Calculated properties

Compound & Space group & Functional & Resistivity times mean free path along worst axis [×10⁻¹⁶ Ω m²] \\
\hline
tetragonal ordered Y$_{4}$Sn$_{0.5}$Ge$_{2.5}$ & I$\bar{4}$, No. 82 & DFT-r2SCAN & 462 \\